When tetragonal FeGa3 (001) on top of half-Heusler NbFeSb (100) is calculated with r2SCAN+rVV10 with HSE06 band edges, the barrier height for holes going from FeGa3 to NbFeSb is 0.47 eV and the barrier height for electrons going from NbFeSb to FeGa3 is 0.14 eV.
When Ca3LaIr (C2/m) is calculated with DFT (r2SCAN), the hull distance is 14 meV per atom, the atomisation energy per atom is 3.80 eV atom⁻¹, the volumetric mass density is 4.31 g/cm3 and the formation energy with SOC is -0.322 eV atom⁻¹.
When amorphous SiTaTiOxNy (Si:Ta:Ti = 64:27:9, O:N = 78:22) is calculated with hybrid DFT (HSE06) (remark: a learned potential made the glass), the calculated Eg including tail states is 3.046 eV.
We ran DFT (r2SCAN) on Sc2RuInC (P4/mmm) and found that its electric field gradient Vzz at Sc is -7.19 ×10²¹ V/m², its asymmetry parameter η of the Sc EFG tensor is 0.58, its absolute value of eQV_zz/h at the scandium nucleus is 38.3 MHz, its position of the highest-frequency peak in the scandium NQR spectrum is 7.91 MHz, its electric field gradient Vzz at Ru is -18.3 ×10²¹ V/m² and its asymmetry parameter η of the Ru EFG tensor is 0.00.